Simulation summary

C13H14O5 (P21) was studied in r2SCAN+rVV10, where its energy above hull equals 249 meV/atom, its cohesive energy equals 4.89 eV/atom and its density equals 1.54 g/cm³.
Ca3Bi2Te6 (R-3m) was studied in r2SCAN+rVV10, where its energy above hull equals 15 meV/atom, its cohesive energy equals 3.59 eV/atom, its density equals 5.88 g/cm³ and its formation energy with spin-orbit coupling equals -1.114 eV/atom.
IrRbO4 (No. 15) was studied in r2SCAN, where its energy above hull equals 21 meV/atom, its cohesive energy equals 4.19 eV/atom, its density equals 5.20 g/cm³ and its formation energy with spin-orbit coupling equals -0.997 eV/atom.
NpSrRbBr6 (No. 163) was studied in r2SCAN+U, where its energy above hull equals 36 meV/atom and its density equals 3.89 g/cm³.
KVO2(SO4)·H2O (P212121) was studied in r2SCAN, where its energy above hull equals 1 meV/atom, its cohesive energy equals 4.58 eV/atom and its density equals 2.73 g/cm³.
YTOS (Y2Ti2O5S2) (No. 139) was studied in r2SCAN, where its energy above hull equals 0.0 meV/atom, its cohesive energy equals 6.63 eV/atom and its density equals 4.25 g/cm³.
Within r2SCAN, TaO5As (No. 85) is found to have an energy above hull of 15 meV/atom, a cohesive energy of 5.79 eV/atom, a density of 6.43 g/cm³ and a formation energy with spin-orbit coupling of -2.208 eV/atom.
Within r2SCAN+rVV10, Sn2PbRb2S4 (No. 12) is found to have an energy above hull of 44 meV/atom, a cohesive energy of 3.52 eV/atom, a density of 4.69 g/cm³ and a formation energy with spin-orbit coupling of -0.825 eV/atom.
Within r2SCAN+rVV10, SrBaS2 (No. 194) is found to have an energy above hull of 36 meV/atom, a cohesive energy of 5.01 eV/atom and a density of 4.06 g/cm³.
C5H9NO3 (No. 14) was studied in r2SCAN+rVV10, where its energy above hull equals 149 meV/atom, its cohesive energy equals 4.52 eV/atom and its density equals 1.52 g/cm³.
NaGdBr4 (P-1) was studied in r2SCAN+rVV10, where its energy above hull equals 19 meV/atom, its cohesive energy equals 3.88 eV/atom and its density equals 4.73 g/cm³.
Within r2SCAN, β-Sn2P2O7 (P-1) is found to have an energy above hull of 0.0 meV/atom, a cohesive energy of 5.08 eV/atom, a density of 3.95 g/cm³ and a formation energy with spin-orbit coupling of -2.055 eV/atom. As measured, Sn2P2O7 (amorphous) has a density of 4.009 g/cm³ (289.6 K, amorphous powder).